Crystal  Space group  Case  Functional  Remark  Result
cubic Hg4Ni  #229  -  r²SCAN with spin–orbit coupling  The undoped crystal's own electrons and holes change the coefficient by 10 μV/K or more up to 10²¹ per cm³ at 300 K, up to 10²¹ at 600 K and up to 10²¹ at 900 K, and the second set's often at heavier doping and lower temperature too. Those values hang on the overlap, and on giving electrons and holes the same relaxation time  ni at room temperature 1.3e+21 per cm³; ni at 600 K 1.3e+21 per cm³; ni at 900 K 1.4e+21 per cm³
hexagonal MoRh6V  #187  -  DFT (r2SCAN)  -  colour parameter L* 88; CIE 1976 a* coordinate -1; CIELAB yellow-blue coordinate b* -2; C*ab 2
rhombohedral AgAu2Ca4Pd  #166  -  DFT (r2SCAN)  -  imaginary part of the interband dielectric function at 0.5 eV 18; imaginary part of the interband dielectric function at 0.75 eV 5.5; imaginary part of the interband dielectric function at 1 eV 4.8; imaginary part of the interband dielectric function at 1.25 eV 7.2; imaginary part of the interband dielectric function at 1.5 eV 12; imaginary part of the interband dielectric function at 2 eV 10
hexagonal Rh3Sn2Y  #191  -  DFT (r2SCAN)  -  Y 4d contribution to N(EF) in states per eV per Y atom 0.46; Rh 4d contribution to N(EF) in states per eV per Rh atom 0.34; Sn 5s contribution to N(EF) in states per eV per Sn atom 0.036; Sn 5p contribution to N(EF) in states per eV per Sn atom 0.25
delafossite CuInO2  R-3m  +1.5% shear strain between [1-100] and [11-20]  r²SCAN+D3(BJ)+SOC  -  electron effective mass 0.51 m_e
MgGeAs2 (100) on an AlInP2 (001) [zincblende (100)] substrate, coincidence cell 4  -  -  r²SCAN+rVV10 with dielectric-dependent hybrid r²SCAN band edges  not checked against measurements  barrier height for holes going from the film to the substrate 0.34 eV; barrier height for electrons going from the substrate to the film -0.35 eV
monoclinic At6Pb2Sn  #12  -  r²SCAN+rVV10  -  energy above the convex hull 0.0 meV atom⁻¹; density ρ 7.53 g/cm3; spin-orbit-corrected formation energy per atom -0.375 eV per atom
cubic Cd7Te8Zn  #216  -  r²SCAN+rVV10 and r²SCAN  -  Fröhlich coupling constant α for electrons 0.290; electron-polaron binding energy Eb 6.1 meV; electron polaron effective mass 0.099 m_e; hole polaron coupling constant (Froehlich alpha) 0.712; h⁺ polaron binding energy 15 meV; effective mass of the hole polaron 0.72 m_e
orthorhombic CaGa4Ru  #51  -  DFT (r2SCAN)  -  absorptive part ε2 of the interband dielectric function averaged from 800 to 2500 nm 21
SrB2C2  I4/mcm  electrons  HSE06 with spin–orbit coupling  -  Seebeck coefficient at 900 K and a carrier concentration of 1e+19 cm⁻³ -436 μV K⁻¹; Seebeck coefficient at 900 K and a carrier concentration of 1e+20 cm⁻³ -254 μV K⁻¹; Seebeck coefficient at 900 K and a carrier concentration of 1e+21 cm⁻³ -104 μV K⁻¹
PrOBr (001) on top of Sr4P2O (001)  -  -  r²SCAN+rVV10  -  work of separation 0.28 J/m2; minimum distance across the interface d_min 3.25 Å; interfacial dipole energy 0.20 eV
tetragonal Ag2CaGaS4  #121  -  DFT (r2SCAN)  -  shortest Ga–S distance 2.29 Å; shortest Ag–S distance 2.53 Å; shortest Ca–S distance 2.87 Å
hexagonal NbSe2Sn  #194  -  DFT (r2SCAN)  -  average Bader volume of Sn 30.0 Å3; average Bader volume of Nb 14.2 Å3; average Bader volume of Se 25.3 Å3
trigonal Cl2Gd2Ge  #164  -  r²SCAN+rVV10  -  magnetic moment 0.00 μ_B/atom
trigonal Mg5Se3Te3Zn  #156  -  DFT (r2SCAN)  -  heat of formation -1.15 eV per atom
KBePO4  Pna21  O vacancy, site 4a at 0.01 0.59 0.01  r²SCAN with HSE06 band edges  further charges may be stable; From another starting structure this defect rearranged the whole cell, so a lower form exists, its energies are upper limits, and its levels may be wrong  ZPL (e⁻ capture at q = +1) 4.38 eV; Franck–Condon shift for electron capture at charge +1 2.11 eV; average phonon energy ⟨ħω⟩ for electron trapping at a defect of charge +1 81 meV; classical barrier for electron capture by multiphonon emission at a center of charge +1 0.61 eV; PL band maximum ħω_max for radiative capture of a CBM electron in charge state +1 2.27 eV; emission FWHM at room temperature for electron capture in charge state +1 1.01 eV